Calculated properties

## NTaW (space group No. 156)
GGA-PBEsol results
bulk modulus: 316 GPa

## Be3Cr2Si (space group No. 63)
r2SCAN meta-GGA results
bulk modulus: 121 GPa

## TiAgAl2 (space group P4/mmm)
GGA-PBEsol results
bulk modulus: 120 GPa

## fluorite-type AuGa2
RPBE results
bulk modulus: 60 GPa

## AuSnY (space group No. 186)
r2SCAN meta-GGA results
bulk modulus: 86 GPa

## Pd6Sn2Si (space group P-62m)
r2SCAN meta-GGA results
bulk modulus: 156 GPa

## Ta3NbC4 (space group P4/mmm)
GGA-PBEsol results
bulk modulus: 340 GPa

## AgCd2CsI6 (space group No. 4)
r2SCAN+rVV10 results
bulk modulus: 11 GPa

## C2CaCuO6 (space group No. 14)
r2SCAN meta-GGA results
bulk modulus: 91 GPa

## AgAu2In2 (space group No. 164)
r2SCAN meta-GGA results
bulk modulus: 84 GPa

## pyrite-type osmium diselenide
GGA-PBEsol results
bulk modulus: 182 GPa

## titanium orthosilicate (TiSiO4) (space group No. 216), at the lattice parameters of ZrSiO4
SevenNet-0 (machine-learned potential) results
bulk modulus: 61 GPa

## ordered AlP0.5As0.5 (space group No. 115)
GFN1-xTB (tight binding) results
bulk modulus: 69 GPa

## Ca3SiO (space group Pm-3m)
r2SCAN meta-GGA results
bulk modulus: 66 GPa

## Gd2ReRu3 (space group No. 194)
r2SCAN meta-GGA results
bulk modulus: 176 GPa

## KSrSb (space group Pnma)
r2SCAN+rVV10 results
bulk modulus: 22 GPa